Simulation summary

When HfV2B4 in Immm is calculated with r2SCAN, the resistivity times mean free path along worst axis is 29.1 ×10⁻¹⁶ Ω m².